Simulation summary

formula & space group & case & theory & remark & result \\
\hline
Dy$_{3}$AgGeS$_{7}$ & No. 173 & magnesium substitutional on dysprosium & r²SCAN with HSE06 band edges & further charges may be stable; 4f levels left out & (0/-) CTL above the VBM 0.50 eV; (0/-) CTL below the CBM 2.43 eV \\
β-gallium oxide & - & sulfur substitutional on oxygen next to an aluminum substitutional on gallium & r2SCAN & the host may rearrange around Al_Ga–S_O(+4) & (4+/2+) CTL above the VBM 0.28 eV \\
CdS (cadmium sulfide) & No. 186 & yttrium substitutional on cadmium, Wyckoff site 2b, x = 1/3, y = 2/3, z = 0.17 & r²SCAN+rVV10 with HSE06 band edges & - & (+/0) CTL above the VBM 2.14 eV; (+/0) CTL below the CBM 0.03 eV \\
ScPSe$_{3}$S & No. 2 & fluorine substitutional on sulfur & DD-RSH-CAM & - & (+/0) CTL above the VBM 0.91 eV; (+/0) CTL below the CBM 1.43 eV; (0/-) CTL above the VBM 1.26 eV; (0/-) CTL below the CBM 1.09 eV \\
Mg$_{2}$ZnN$_{2}$ & No. 139 & hydrogen in an interstitial position & DD-RSH-CAM & - & (+/-) CTL above the VBM 1.31 eV; (+/-) CTL below the CBM 0.47 eV \\
alpha-quartz silica & No. 154 & potassium in an interstitial position next to a magnesium substitutional on silicon & r2SCAN & the host may rearrange around Mg_Si–K_i(-3); Mg_Si–K_i(-3) may not be converged; at or just beyond a band edge in HSE06 & (-/3-) CTL above the VBM 7.03 eV \\
HoTaO$_{4}$ (holmium tantalate) & No. 15 & titanium substitutional on tantalum & HSE06 & further charges may be stable; 4f levels left out & (+/-) CTL above the VBM 0.97 eV; (+/-) CTL below the CBM 4.74 eV; (-/2-) CTL above the VBM 4.92 eV; (-/2-) CTL below the CBM 0.80 eV \\
kiddcreekite (Cu$_{6}$SnWS$_{8}$) & - & antisite copper on the tin sublattice & HSE06 & further charges may be stable & (-/2-) CTL above the VBM 1.24 eV; (-/2-) CTL below the CBM 0.37 eV \\
K$_{5}$Y$_{2}$Si$_{4}$O$_{13}$F & No. 11 & phosphorus substitutional on silicon, on the 2e position, fractional coordinates 0.21, 0.25, 0.08 & HSE06 & - & (+/-) CTL above the VBM 4.77 eV; (+/-) CTL below the CBM 1.41 eV \\
β-Ca$_{3}$Al$_{2}$N$_{4}$ & - & oxygen substitutional on nitrogen, 8f site at (0.16, 0.07, 0.58) & HSE06 & - & (+/0) CTL above the VBM 3.69 eV; (+/0) CTL below the CBM 0.06 eV \\
γ-silicon nitride & - & phosphorus substitutional on silicon, at (0.12, 0.12, 0.12), Wyckoff 8a & r²SCAN with HSE06 band edges & - & (+/-) CTL above the VBM 4.34 eV; (+/-) CTL below the CBM 0.41 eV \\
Ag$_{2}$MgGeS$_{4}$ & No. 82 & sulfur monovacancy & HSE06 & further charges may be stable & (2+/0) CTL above the VBM 0.76 eV; (2+/0) CTL below the CBM 1.67 eV \\
C & Fd-3m & Be on C's site next to a vacancy of C & HSE06 & Be_C–v_C(-3) may not be converged & (2-/3-) CTL above the VBM 4.91 eV; (2-/3-) CTL below the CBM 0.40 eV \\
RhSbS3 & Pnma & Rh on Sb's site & r²SCAN with HSE06 band edges & - & (0/-) CTL above the VBM 0.59 eV; (0/-) CTL below the CBM 0.65 eV; (-/2-) CTL above the VBM 0.97 eV; (-/2-) CTL below the CBM 0.27 eV \\
K$_{6}$Si$_{2}$O$_{7}$ & No. 14 & carbon substitutional on oxygen, at (0, 0, 0), Wyckoff 2a & HSE06 & - & (-/2-) CTL above the VBM 4.96 eV; (-/2-) CTL below the CBM 0.29 eV \\
La2Si2O7 & C2/m & O vacancy, site 2c at 0 0 0.5 & DD-RSH-CAM & further charges may be stable & (2+/0) CTL above the VBM 5.94 eV; (2+/0) CTL below the CBM 2.20 eV \\